Simulation summary

monoclinic MgCd<sub>2</sub>Zn<sub>3</sub>Te<sub>6</sub> (#6) by r²SCAN -> unit cell dimension a 7.738 angstrom, b lattice parameter 4.456 angstrom, cell parameter along the c axis 10.99 angstrom
rock-salt InSe (Fm-3m) by r²SCAN -> bulk modulus B<sub>0</sub> 58 GPa [measured: bulk modulus = 51.2 GPa (rock-salt, high-pressure phase, extrapolated to zero pressure, powder XRD)]
tetragonal Li<sub>2</sub>YbTaF<sub>8</sub> (#82) by r²SCAN -> magnetic moment 0.08 Bohr magnetons per atom
monoclinic Ca<sub>3</sub>Hf<sub>2</sub>NbN<sub>6</sub> (#12) by r²SCAN -> V<sub>zz</sub>(Hf) 4.55 ×10²¹ V/m², η<sub>Q</sub>(Hf) 0.05, Hf quadrupolar coupling constant C<sub>Q</sub> (absolute value) 371 MHz, highest nuclear quadrupole resonance frequency of hafnium 79.4 MHz, V<sub>zz</sub>(Nb) 1.00 ×10²¹ V/m², η<sub>Q</sub>(Nb) 0.27
cubic BaSrBiMgO<sub>6</sub> (#216) by r²SCAN -> Curie temp. 123 K, magnetic transition temperature (MFA) 159 K, Curie–Weiss θ 159 K, spin-wave bandwidth 687 meV
orthorhombic W<sub>2</sub>C(101) deposited on cubic K<sub>2</sub>SnCl<sub>6</sub>(111) by r2SCAN+rVV10 (remark: this method failed a lab check: work of separation) -> work of separation W<sub>sep</sub> 1.78 J m⁻²
Gd<sub>3</sub>Ga<sub>5</sub>O<sub>12</sub> garnet by r²SCAN -> enthalpy of formation -2.77 eV/atom
orthorhombic GaGeSb (#74) by r2SCAN+rVV10 -> modulus of rigidity (G) 31 GPa, Young modulus 78 GPa
orthorhombic PrV<sub>2</sub>O<sub>6</sub>(IO<sub>3</sub>) (#57), for T = 300 K by r²SCAN -> lattice thermal conductivity along the a axis 1.5 W m⁻¹ K⁻¹, κ<sub>lat</sub> (b axis) 1.3 W m⁻¹ K⁻¹, c-axis phonon thermal conductivity k<sub>ph</sub> 3.2 W m⁻¹ K⁻¹
Mg3FeAl12Si4O24(BO3)4 (Pm) by r2SCAN+U -> K/μ 1.79, compressional wave velocity 9.48 km/s, S-wave velocity V<sub>S</sub> 5.36 km/s, average sound velocity 5.96 km/s, Debye temperature θ<sub>D</sub> 800 K, κ<sub>ph</sub>,min 2.3 W m⁻¹ K⁻¹
K2Pb2TeSe2 (C2/m) by r2SCAN+rVV10 -> DOS-weighted average of E − E<sub>VBM</sub> over occupied Te 5s states -9.81 eV, number of 5p electrons per tellurium atom in filled states 4.9, DOS-weighted average of E − E<sub>VBM</sub> over occupied Te 5p states -1.05 eV, number of 4p electrons per selenium atom in filled states 4.8, DOS-weighted average of E − E<sub>VBM</sub> over occupied Se 4p states -2.20 eV
CoGe(BO3)2 (R-3), at 300 K by r2SCAN+U -> a-axis lattice thermal conductivity of a single 100 nm grain 13 W m⁻¹ K⁻¹, b-axis lattice thermal conductivity of a single 100 nm grain 13 W m⁻¹ K⁻¹, lattice thermal conductivity κ<sub>L</sub> of an individual 100 nm crystallite along the c axis 8.3 W m⁻¹ K⁻¹
tetragonal CsCdIn<sub>2</sub>Cl<sub>5</sub> (#140) by r2SCAN+rVV10 -> enthalpy of formation -1.43 eV/atom
Y8IrAu2 (C2/m) by r²SCAN -> minimum yttrium–gold bond distance d<sub>min</sub> 2.85 angstrom, minimum yttrium–iridium bond distance d<sub>min</sub> 2.92 angstrom
triclinic BaGa<sub>2</sub>GeS<sub>6</sub> (#1) by r²SCAN -> K/μ 1.93, compressional wave velocity 3.97 km/s, S-wave velocity V<sub>S</sub> 2.20 km/s, average sound velocity 2.45 km/s, Debye temperature θ<sub>D</sub> 254 K, κ<sub>ph</sub>,min 0.56 W m⁻¹ K⁻¹
cubic Mn<sub>22</sub>SnB<sub>6</sub> (#225) by r²SCAN -> magnetic moment 0.13 Bohr magnetons per atom
monoclinic Cs<sub>2</sub>SiAsP (#12) by r2SCAN+rVV10 -> enthalpy of formation -0.64 eV/atom
cubic VRh<sub>3</sub> (#221) by GW (G0W0 from PBEsol) -> density of electronic states g(E) within roughly 0.2 eV on either side of the Fermi level 0.484 states/eV per atom, Fermi-surface average of v<sub>F</sub> 5.113 10⁵ m/s
phenacite-type Li<sub>2</sub>WO<sub>4</sub>, for T = 600 K by r²SCAN -> κ<sub>lat</sub> 1.8 W m⁻¹ K⁻¹, κ<sub>L</sub> (isotopically pure) 1.8 W m⁻¹ K⁻¹, lattice thermal conductivity at a grain size of 100 nm 1.5 W m⁻¹ K⁻¹, lattice heat diffusivity 0.64 mm²/s, isochoric heat capacity Cv 2.77 MJ/(m³ K), heat-capacity-weighted mean anharmonic linewidth relative to frequency (%) 5.9
cubic InSnBi (#216) by DFT-LDA (remark: without LO-TO splitting) -> highest phonon wavenumber at q = 0 (without LO–TO splitting) 96 cm⁻¹
orthorhombic CaLa<sub>2</sub>Mg (#71) by r²SCAN -> La quadrupolar coupling constant C<sub>Q</sub> (absolute value) 77.7 MHz, highest nuclear quadrupole resonance frequency of lanthanum 15.3 MHz, V<sub>zz</sub>(Mg) 0.19 ×10²¹ V/m², η<sub>Q</sub>(Mg) 0.97, Mg quadrupolar coupling constant C<sub>Q</sub> (absolute value) 0.904 MHz, highest nuclear quadrupole resonance frequency of magnesium 0.240 MHz
monoclinic K<sub>3</sub>BP<sub>2</sub> (110) (#15) by r²SCAN -> E<sub>surf</sub> 0.27 J m⁻²
tetragonal Cu<sub>3</sub>Sn (#139) by MS-PBEl -> density of electronic states g(E) within roughly 0.2 eV on either side of the Fermi level 0.234 states/eV per atom, Fermi-surface average of v<sub>F</sub> 10.00 10⁵ m/s
trigonal Mo<sub>3</sub>MnAl<sub>2</sub>C<sub>2</sub> (11-20) (#156), 7.4 Å thick by HSE -> density of electronic states g(E) within roughly 0.2 eV on either side of the Fermi level 0.301 states/eV per atom, near-E<sub>F</sub> spin polarization 7.15 %, largest on-site spin moment 3.333 μ_B